1. tetragonal BaHfN2(001)/tetragonal Ba2SnO4(001) interface: r2SCAN+rVV10 work of separation 1.44 J/m², shortest distance across 2.56 Å, interface dipole 0.0224 eV
2. I4/mmm In(101) on P-3m1 Co2AlSi2(0001): r2SCAN+rVV10 work of separation 1.61 J/m², shortest distance across 2.67 Å, contact potential -1.14 eV
3. P4/nmm SrHBr(001) on R-3m KTbS2(10-14): r2SCAN+rVV10 work of separation 0.50 J/m², shortest distance across 2.96 Å, interface dipole 0.83 eV
4. cubic SiGe(110)/half-Heusler HoAuSn(110) interface: r2SCAN+rVV10 work of separation 2.04 J/m², shortest distance across 2.47 Å, interface dipole 1.03 eV
5. fcc Pd(100)/tetragonal LaCuOS(102) interface: r2SCAN+rVV10 (remark: this method failed a lab check: work of separation) work of separation 1.97 J/m²
6. hexagonal Ti5Si3(10-10)/hexagonal MgTe(11-20) interface: r2SCAN+rVV10 (remark: this method failed a lab check: work of separation) work of separation 1.43 J/m²
7. Ru(0001)/anatase-structured TiO2(101): r2SCAN+rVV10 (remark: this method failed a lab check: a work of adhesion's change between two substrates) work of separation 1.38 J/m², work of adhesion (at most twice the metal's surface energy) 1.38 J/m², contact angle 125 degrees
8. orthorhombic SnS(100)/tetragonal AgAlSe2(103) interface: r2SCAN+rVV10 work of separation 0.33 J/m², shortest distance across 2.67 Å, interface dipole -0.68 eV
9. Tl(0001)/CoSi(001): r2SCAN+rVV10 work of separation 1.52 J/m², work of adhesion (at most twice the metal's surface energy) 0.94 J/m², contact angle 0 degrees, spacing 2.27 Å
10. Fm-3m YSb(100) on P6/mmm NdGa2(10-12): r2SCAN+rVV10 work of separation 1.35 J/m², shortest distance across 2.82 Å, contact potential -0.21 eV
11. tetragonal Sn(100)/rock-salt LaBi(100) interface: r2SCAN+rVV10 work of separation 0.91 J/m², shortest distance across 3.10 Å, contact potential 0.32 eV
12. tetragonal NbPd3(101)/wolframite NiWO4(120) interface: r2SCAN+rVV10 (remark: this method failed a lab check: work of separation) work of separation 2.29 J/m²
13. hexagonal PdTe(10-10)/orthorhombic GeSe(100) interface: r2SCAN+rVV10 (remark: this method failed a lab check: work of separation) work of separation 0.371 J/m²
14. P4/nmm TaMoN(001) on Ia-3 AgSbF6(100): r2SCAN+rVV10 (remark: this method failed a lab check: work of separation) work of separation 2.26 J/m²
15. monoclinic Ir4Si5(001)/rhombohedral InSe(0001) interface: r2SCAN+rVV10 (remark: this method failed a lab check: work of separation) work of separation 0.60 J/m²
16. Ag(111) on Pd2Si(10−11) (Fe2P structure): r2SCAN+rVV10 work of separation 2.06 J/m², work of adhesion (at most twice the metal's surface energy) 2.06 J/m², contact angle 48 degrees, spacing 1.94 Å